Simulation summary

## Sr2RaPo3 (space group P-3m1)
r²SCAN+rVV10 results
energy above the ground-state hull: 13 meV/atom
atomisation energy per atom: 3.90 eV/atom
theoretical density: 6.66 g/cm3
formation energy with SOC: -1.647 eV/atom

## PuRa2S6 (space group P42/nmc)
r²SCAN+rVV10 results
energy above the ground-state hull: 0.0 meV/atom
atomisation energy per atom: 4.57 eV/atom
theoretical density: 6.09 g/cm3
formation energy with SOC: -1.729 eV/atom

## NpBaS3 (space group Pnma)
r²SCAN+rVV10 results
energy above the ground-state hull: 0.0 meV/atom
atomisation energy per atom: 5.43 eV/atom
theoretical density: 5.65 g/cm3
formation energy with SOC: -2.153 eV/atom

## BiTlF4 (space group P21/m)
r²SCAN results
energy above the ground-state hull: 0.0 meV/atom
atomisation energy per atom: 3.70 eV/atom
theoretical density: 8.29 g/cm3
formation energy with SOC: -2.257 eV/atom

## VMgRbO4 (space group F-43m)
r²SCAN results
energy above the ground-state hull: 52 meV/atom
atomisation energy per atom: 5.27 eV/atom
theoretical density: 2.59 g/cm3

## NpTlCl6 (space group P-31c)
r²SCAN+rVV10 results
energy above the ground-state hull: 57 meV/atom
atomisation energy per atom: 3.60 eV/atom
theoretical density: 4.40 g/cm3
formation energy with SOC: -1.676 eV/atom

## Y4O4Se3 (space group Amm2)
r²SCAN results
energy above the ground-state hull: 1 meV/atom
atomisation energy per atom: 6.33 eV/atom
theoretical density: 5.50 g/cm3

## Li2CuNbS4 (space group Pmn21)
r²SCAN results
energy above the ground-state hull: 35 meV/atom
atomisation energy per atom: 4.27 eV/atom
theoretical density: 3.01 g/cm3

## C11H7ClFN3O (space group Cc)
r²SCAN+rVV10 results
energy above the ground-state hull: 317 meV/atom
atomisation energy per atom: 5.19 eV/atom
theoretical density: 1.66 g/cm3

## Cs2AgCl2F2 (space group Cmce)
r²SCAN+rVV10 results
energy above the ground-state hull: 8 meV/atom
atomisation energy per atom: 3.32 eV/atom
theoretical density: 4.38 g/cm3

## PaLi2SbO6 (space group R-3)
r²SCAN results
energy above the ground-state hull: 19 meV/atom
atomisation energy per atom: 5.53 eV/atom
theoretical density: 6.52 g/cm3
formation energy with SOC: -2.624 eV/atom

## Mn3GeCl8 (space group R-3m)
r²SCAN+U+rVV10 results
energy above the ground-state hull: 26 meV/atom
theoretical density: 3.06 g/cm3

## TiMnO3 (space group R3c)
r²SCAN+U results
energy above the ground-state hull: 37 meV/atom
theoretical density: 4.65 g/cm3
observed: density = 4.68 g/cm³ (LiNbO3 structure (TiMnO3-II))

## BiAgFr2 (space group Cmcm)
r²SCAN+rVV10 results
energy above the ground-state hull: 0.0 meV/atom
theoretical density: 7.14 g/cm3
formation energy with SOC: -0.375 eV/atom

## PuMgPb2O6 (space group P21/c)
r²SCAN+U results
energy above the ground-state hull: 136 meV/atom
theoretical density: 9.19 g/cm3

## Co2MgSrF8 (space group P2/m)
r²SCAN+U results
energy above the ground-state hull: 79 meV/atom
theoretical density: 4.05 g/cm3